{"formula": "Te4V3", "sg": "C2/m, no. 12", "case": "single chromium impurity atom", "xc": "r2SCAN meta-GGA", "remark": "it replaces V; with a chemical potential of -0.92 eV for the replaced atom", "E_sol relative to the pure solute element [eV]": -0.68}
{"formula": "GeSi7Ti4", "sg": "P-1, no. 2", "case": "single arsenic impurity atom", "xc": "r2SCAN meta-GGA", "remark": "it replaces Ge; with a chemical potential of 0.0 eV for the replaced atom", "E_sol relative to the pure solute element [eV]": 0.19}
{"formula": "O3RuSr", "sg": "R-3c, no. 167", "case": "single silicon impurity atom", "xc": "r2SCAN meta-GGA", "remark": "it replaces Ru; with a chemical potential of -1.2 eV for the replaced atom", "E_sol relative to the pure solute element [eV]": -5.56}
{"formula": "FeB4", "sg": "Pnnm", "case": "dilute Y solute on Fe's site", "xc": "r2SCAN meta-GGA", "remark": "with a chemical potential of -0.53 eV for the replaced atom", "E_sol relative to the pure solute element [eV]": 5.91}